DFT results

YSi2 in P6/mmm / r2SCAN meta-GGA / ratio of the second-greatest to the greatest of the three principal plasma energies: 1 / share of sunlight that a flat surface absorbs: 30 % / transmittance of daylight through a film 10 nm thick: 21 % / plasmonic quality −ε1/ε2 at 633 nm: 0.85 / reflectance at 633 nm: 71 % / contrast of the reflectance between polarisations at 633 nm: 26 points
CsCl-type LiHg in Pm-3m / r2SCAN+rVV10 / ratio of the second-greatest to the greatest of the three principal plasma energies: 1 / share of sunlight that a flat surface absorbs: 19 % / transmittance of daylight through a film 10 nm thick: 23 %
Y6Ca2SbSe7 in P63/mmc, No. 194 / r2SCAN meta-GGA / ratio of the second-greatest to the greatest of the three principal plasma energies: 1 / share of sunlight that a flat surface absorbs: 54 % / transmittance of daylight through a film 200 nm thick: 1 % / plasmonic quality −ε1/ε2 at 555 nm: 0.00 / reflectance at 555 nm: 16 % / contrast of the reflectance between polarisations at 555 nm: 10 points
Sc2Si in Pnma / r2SCAN meta-GGA / ratio of the second-greatest to the greatest of the three principal plasma energies: 0.75 / share of sunlight that a flat surface absorbs: 53 % / transmittance of daylight through a film 10 nm thick: 24 % / plasmonic quality −ε1/ε2 at 633 nm: 0.00 / reflectance at 633 nm: 45 % / contrast of the reflectance between polarisations at 633 nm: 4 points